Computed values

formula	system	functional	orientation-averaged linear thermal expansion coefficient α_L(300 K) [ppm/°C]	average Grüneisen parameter at 300 K	constant-pressure heat capacity at 300 K [J/(mol K)]	298.15 K entropy [J/(mol K)]	experiment
indium antimonide (InSb)	under an applied pressure of 2 GPa	DFT-PBEsol	2.469	0.321	48.22	88.00	InSb (F-43m) at ambient pressure: Grüneisen parameter 0.8, heat capacity 49.6 J/(mol K) (300 K, listed as cv); InSb (sphalerite, F-43m) at ambient pressure: linear thermal expansion coefficient 4.7 10⁻⁶/K (300 K); InSb (zincblende, F-43m) at ambient pressure: standard entropy 86.2 J/(mol K) (298 K)